DFT results

- ordered Mg0.75Hg0.25S [P-43m]: r2SCAN with independent particles and HSE06's gap, at long wavelengths long-wavelength birefringence in the independent-particle approximation 0.000, independent-particle refractive index in the long-wavelength limit 2.14